Calculated properties

According to HSE06, NaBi2TaO6 (R3) has a unit-cell volume (hexagonal axes, Z = 3) of 436.8 Å³. According to r2SCAN, AlRh2Y2 (Immm, orthorhombic) has a cell volume V of 200.8 Å³ and a number of atoms in the cell of 10. At the CHGNet 0.3.0 (machine-learned potential) level, Cd2Hf (Fd-3m, cubic) shows a volume of the unit cell (Z = 8) of 506.8 Å³ and a volume per atom of 21.12 Å³. At the r2SCAN+rVV10 level, Al2Te3 (Cc, monoclinic) shows a unit-cell volume (20 atoms) of 639.4 Å³.